First-principles data

## La2Mg6Si3 (space group P-62m)
r2SCAN results
cell volume (11 atoms): 254.2 Å³

## tetragonal InGaN2 (space group P-4m2, tetragonal)
r2SCAN+D4 results
cell volume: 52.97 Å³
number of formula units Z: 1

## tetragonal Hg2GeTe4 (space group I-4, tetragonal)
HSEsol results
cell volume: 445.6 Å³
number of formula units Z: 2

## Sr2AgAu4Ge3 (space group P-4m2)
r2SCAN results
cell volume: 218.2 Å³
number of formula units Z: 1

## monoclinic Zn2PBr (space group P2, monoclinic)
SevenNet-l3i5 (machine-learned potential) results
cell volume (Z = 3): 270.5 Å³

## Ca2MgMn2As2O2 (space group I-4m2)
r2SCAN results
cell volume: 300.4 Å³
number of formula units Z: 2

## tetragonal bismuth(III) oxyiodide
HSE06+D3 results
cell volume (6 atoms): 139.3 Å³

## HfZr3O8 (space group I-42m)
PBEsol results
cell volume (24 atoms): 266.3 Å³

## monoclinic TaSnSSe3 (space group Pm, monoclinic)
r2SCAN+D3(BJ) results
cell volume (Z = 1): 146.8 Å³
volume per atom: 24.47 Å³

## tetragonal CuHgAl4 (space group P4/mmm, tetragonal)
PBEsol results
cell volume: 106.3 Å³
number of formula units Z: 1

## tetragonal Ag2CuPSe4 (space group I-4, tetragonal)
LDA results
cell volume (Z = 2): 351.9 Å³

## monoclinic KBe2Br3Cl2 (space group C2, monoclinic)
PBEsol results
cell volume (Z = 2): 411.5 Å³